Calculated properties

Calculations on YbTaO4 (ytterbium tantalate) in No. 141 with PET-OMat-S (machine-learned potential) yield a volume of the unit cell (Z = 4) of 345.0 Å³ and a volume per atom of 14.37 Å³.
Calculations on ordered Bi2Te1.5S1.5 in No. 160 with r2SCAN+D4 yield a cell volume V (hexagonal axes) of 918.0 Å³, a number of atoms in the cell of 30 and a volume per atom of 30.60 Å³.
With DFT-r2SCAN, we obtain for intermetallic Ni3Pd7 in No. 12 a unit cell volume (20 atoms) of 278.2 Å³.
With DFT-r2SCAN, we obtain for Cu2ZnSnS4 (CZTS) in No. 42 a unit cell volume (32 atoms) of 633.8 Å³.